orthorhombic TlCuPu₂S₄ (space group Cmcm, orthorhombic)
functional: DFT-r2SCAN
VB1–VB2 splitting in the spin channel of the VBM: 0.00 eV

low clinoenstatite MgSiO₃, n-type conduction
functional: r2SCAN+SOC
Seebeck coefficient α for a doping density of 1e+18/cm³ at 300 K: -388 μV K⁻¹
Seebeck coefficient α for a doping density of 1e+19/cm³ at 300 K: -198 μV K⁻¹
Seebeck coefficient α for a doping density of 1e+20/cm³ at 300 K: -61 μV K⁻¹

tetragonal CaNb₂Al₄ (space group I4/mmm, tetragonal)
functional: DFT-r2SCAN
spectral reflectance R(λ) at 450 nm: 46 %
spectral reflectance R(λ) at 550 nm: 49 %
spectral reflectance R(λ) at 633 nm: 52 %
spectral reflectance R(λ) at 650 nm: 51 %

tetragonal VCo₅Zn₂ (space group I4/mmm, tetragonal), neutral cobalt-site vacancy (next to 6 Co, 2 V and 4 Zn), periodic cell with 32 atoms
functional: DFT-r2SCAN
remark: doubtful
D(E) averaged from about 0.4 eV below to about 0.4 eV above E_F: 0.654 states/eV per atom
DOS spin polarization near E_F: -59.53 %
total magnetic moment per cell: 20.72 μB
maximum spin magnetic moment on a single atom: 1.609 μB

triclinic GaPOSe₃ (space group P1, triclinic)
functional: DFT-r2SCAN
elastic stiffness constant C44: 26.3 GPa
elastic stiffness constant C55: 31.2 GPa
elastic stiffness constant C66: 14.2 GPa
elastic stiffness constant C14: -3.1 GPa
elastic stiffness constant C15: -11.5 GPa
elastic stiffness constant C16: 0.4 GPa

orthorhombic Mg₆GaSi (space group Amm2, orthorhombic)
functional: DFT-r2SCAN
EFG tensor eigenvalue V_zz for Ga: -7.08 ×10²¹ V/m²
η of the EFG at Ga: 0.68
Ga NQCC (absolute value): 29.3 MHz
highest-frequency Ga NQR line: 15.7 MHz
EFG tensor eigenvalue V_zz for Si: -2.13 ×10²¹ V/m²
η of the EFG at Si: 1

hexagonal TiNb₂Zn₆ (space group P6/mmm, hexagonal), neutral titanium antisite on the niobium site, 27-atom host supercell, chemical potentials taken from the elemental phases
functional: OFR2
remark: doubtful: it includes the strain energy of another functional's geometry
formation energy: -0.46 eV

monoclinic ordered AgInTe₁.₅S₀.₅ (space group C2, monoclinic)
functional: r2SCAN+rVV10
electron effective mass at 11° from the a axis: 0.078 m0
electron effective mass in a direction tilted 11 degrees from the perpendicular to the ab plane: 0.10 m0
electron effective mass along [010]: 0.10 m0

trigonal ZrNbSnS₆ (space group P3m1, trigonal)
functional: r2SCAN+rVV10
volume: 21.7 A^3/atom

RuO₂(100) [P4₂/mnm] grown on RbAgO(101) [I4/mmm]
functional: r2SCAN+rVV10
minimum atom–atom distance between film and substrate: 2.69 Å
interface dipole barrier: 3.05 eV

tetragonal Ba₂YTaO₆
functional: DFT-r2SCAN
percentage change in lattice constant a for a volume change of 1%: 0.36
Δc/c (%) per 1% ΔV/V: 0.29

monoclinic Na₃Mn₂USe₆ (space group C2/m, monoclinic)
functional: DFT-r2SCAN
m*_DOS (electrons): 1.9 m0
effective density of states in the conduction band at 300 K: 6.8e+19 cm^-3
energy separation to the next conduction band of the same spin: 0.13 eV
separation between the spin-up and spin-down conduction band minima: 0.64 eV
effective hole mass: 0.92 m0
m*_DOS,h: 1.4 m0

CoS2 (space group Pa-3)
functional: DFT-r2SCAN
real dielectric function ε_1(633 nm): 13
imaginary dielectric function ε_2(633 nm): 6.6

triclinic MnAl₂S₂Se₂ (space group P1, triclinic)
functional: GW (G0W0 from HSE06)
computed E_gap: 4.13 eV

cubic Rb₃CrH₆ (space group Fm3̄m, cubic)
functional: DFT (LDA)
computed E_gap: 1.63 eV

F-43m SiGe(110) on Fd-3m Ge(110), fit 2
functional: r2SCAN+rVV10
reversible work per unit area to separate the interface into two free surfaces: 2.28 J/m2
d_min across the interface: 2.42 Å
interface dipole potential step: 0.24 eV

orthorhombic ScZnSi (space group Pnma, orthorhombic)
functional: DFT-r2SCAN
average Bader volume of Sc: 11.6 Å³
average Bader volume of Zn: 15.7 Å³
average Bader volume of Si: 22.2 Å³

BaZnF4 (space group Cmc21)
functional: DFT-r2SCAN
energy above the ground-state hull: 2 meV/atom
cohesive energy E_c: 4.58 eV/atom
volumetric mass density: 5.21 g/cm3

melt-quenched amorphous (SiO₂)₀.₅₆₅(MgO)₀.₃₀₅(Y₂O₃)₀.₁₃
functional: r2SCAN+rVV10
remark: a learned potential made the glass; this method failed its lab check; its conductivities tend to be low
Allen-Feldman thermal conductivity at 600 K: 1.03 W/m·K

tetragonal MgGa₂SiAs₄ (space group I4̄2m, tetragonal)
functional: r2SCAN+rVV10
net magnetization: 0.00 Bohr magnetons per atom

rhombohedral ScTlS₂ (space group R3̄m, rhombohedral)
functional: DFT-r2SCAN
computed minimum direct band gap: 1.929 eV

La2TiAu3Al4 (space group P-4m2)
functional: DFT-r2SCAN
remark: metallic, and in good metals electrons carry most of the heat
Pugh ratio (K/G): 2.48
longitudinal wave velocity: 4.23 km/s
transverse elastic wave velocity v_t: 2.16 km/s
mean acoustic wave velocity: 2.42 km/s
Debye temperature θ_D: 261 K
lower limit of lattice thermal conductivity: 0.62 W/m·K

monoclinic CmTaO₄ (space group P2/c, monoclinic)
functional: DFT-HSE06
computed E_gap: 5.25 eV

rhombohedral Ca₇SBr₁₂ (space group R3̄, rhombohedral)
functional: r2SCAN+rVV10
S 3p orbital occupancy per atom: 5.5
occupied S 3p band center relative to the valence band maximum: -0.66 eV
Br 4p orbital occupancy per atom: 5.7
occupied Br 4p band center relative to the valence band maximum: -1.17 eV

BaSr2Pd9 (space group R-3m)
functional: DFT-r2SCAN
Sr NQCC (absolute value): 10.2 MHz
highest-frequency Sr NQR line: 1.70 MHz

orthorhombic Rb₂CuBr₃ (space group Pnma, orthorhombic)
functional: DFT-HSE06
computed lowest direct bandgap: 3.66 eV
computed band gap with SOC: 3.64 eV

cubic AlCr₂Se₄(100) slab (space group Fd3̄m, cubic), terminated by Cr₂Se₄ over Al and, on the other side, terminated by Al over Cr₂Se₄
functional: DFT-r2SCAN
γ_avg: 0.62 J/m2
average tensile surface stress (τ_11 + τ_22)/2: 1.7 N/m

Al2SnAs2 (space group P3)
functional: r2SCAN+rVV10
ΔE_f: -0.42 eV/atom

ScAs (space group P63/mmc)
functional: DFT-r2SCAN
density of states at the Fermi energy: 0.12 per eV per atom

monoclinic NaTlCrO₄ (space group P2₁/m, monoclinic)
functional: DFT-r2SCAN
m*_DOS (electrons): 6.5 m0
effective density of states in the conduction band at 300 K: 4.2e+20 cm^-3
energy offset of the second conduction band from the first: 0.00 eV
effective hole mass: 1.6 m0
m*_DOS,h: 2.7 m0
effective valence band density of states (300 K): 1.1e+20 cm^-3

tetragonal La₄Zn₃Bi₈ (space group I4̄2m, tetragonal)
functional: r2SCAN+rVV10
bismuth 6s band centre (filled states only, Fermi level at zero): -11.18 eV
Bi 6p orbital occupancy per atom: 3.6
bismuth 6p band centre (filled states only, Fermi level at zero): -2.75 eV

orthorhombic Zr₆MoCo₅ (space group Cmmm, orthorhombic)
functional: DFT-r2SCAN
PDOS(E_F) of zirconium 4d orbitals per eV per atom of Zr: 0.63
PDOS(E_F) of molybdenum 4d orbitals per eV per atom of Mo: 0.52
PDOS(E_F) of cobalt 3d orbitals per eV per atom of Co: 0.26